Simulation summary

Formula	Symmetry	Case	Functional	Remark	Result
(SiO₂)₀.₆₅(MgO)₀.₃₅ glass	-	-	hybrid DFT (HSE06)	a learned potential made the glass	calculated electronic band gap taking tail states into account 5.500 eV
BaCa₂O₃	P-3m1	K incorporated on the Ba sublattice (K_Ba)	r2SCAN, against HSE06's band edges	-	acceptor ionization energy ΔEA from the valence band edge 0.58 eV; deepest defect energy level (above the VBM or below the CBM, whichever is closer) 0.58 eV